DFT results

At the r2SCAN+rVV10 level, a-Bi0.21Si0.1Te0.69O1.9 (remark: a learned potential made the glass) shows a S_vib at T = 300 K of 2.95 k_B per atom and a zero point energy E_ZP of 62.9 meV atom⁻¹.

At the r2SCAN+rVV10 level, a-Al0.74Sr0.15Zr0.11O1.48 (remark: a learned potential made the glass) shows a S_vib at T = 300 K of 1.92 k_B per atom and a zero point energy E_ZP of 83.0 meV atom⁻¹.

At the r²SCAN level, Co0.59Ni0.22Hf0.19 metallic glass (remark: a learned potential made the glass; some cells are partly ordered) shows a S_vib at T = 300 K of 3.96 k_B per atom and a zero point energy E_ZP of 32.5 meV atom⁻¹.

According to r2SCAN+rVV10, a-Si0.55Al0.34Mg0.11O1.72 (remark: a learned potential made the glass) has a S_vib at T = 300 K of 1.71 k_B per atom and a zero point energy E_ZP of 97.7 meV atom⁻¹.

At the r2SCAN+rVV10 level, a-Al0.38Hf0.32Sc0.16Ta0.14O1.8 (remark: a learned potential made the glass) shows a S_vib at T = 300 K of 2.10 k_B per atom and a zero point energy E_ZP of 76.6 meV atom⁻¹.

At the r2SCAN+rVV10 level, a-Zn0.54Ga0.46O1.23 (remark: a learned potential made the glass) shows a S_vib at T = 300 K of 2.60 k_B per atom and a zero point energy E_ZP of 64.5 meV atom⁻¹.

At the r2SCAN+rVV10 level, amorphous Zn68W20Ge12 oxide (remark: a learned potential made the glass) shows a S_vib at T = 300 K of 2.71 k_B per atom and a zero point energy E_ZP of 66.1 meV atom⁻¹.

At the r2SCAN+rVV10 level, a-Si0.68Y0.24Sr0.08O1.8 (remark: a learned potential made the glass) shows a S_vib at T = 300 K of 2.00 k_B per atom and a zero point energy E_ZP of 91.4 meV atom⁻¹.

According to r2SCAN+rVV10, a-Se0.44As0.31Ge0.25 (remark: a learned potential made the glass) has a S_vib at T = 300 K of 4.70 k_B per atom and a zero point energy E_ZP of 28.4 meV atom⁻¹.

According to r2SCAN+rVV10, a-Al0.62Ti0.38O1.69 (remark: a learned potential made the glass) has a S_vib at T = 300 K of 1.72 k_B per atom and a zero point energy E_ZP of 84.7 meV atom⁻¹.

According to r2SCAN+rVV10, a-Sn0.7Si0.16Zn0.14O1.86 (remark: a learned potential made the glass) has a S_vib at T = 300 K of 2.30 k_B per atom and a zero point energy E_ZP of 73.7 meV atom⁻¹.

At the r2SCAN+rVV10 level, a-Si0.37Al0.35La0.28O1.69 (remark: a learned potential made the glass) shows a S_vib at T = 300 K of 2.06 k_B per atom and a zero point energy E_ZP of 85.9 meV atom⁻¹.